Within r²SCAN+rVV10, cubic La3ScO in Pm-3m is found to have a volume of 26.6 Å³ per atom.
hexagonal LuTaN2 in P6_3/mmc was studied in hybrid DFT (HSE06), where its volume equals 11.5 Å³ per atom.
Y3Th in P63/mmc was studied in DFT (r2SCAN), where its volume equals 33.4 Å³ per atom.
CuZr in Cmcm was studied in PET-MAD-S 1.6 (machine-learned potential), where its volume equals 17.5 Å³ per atom.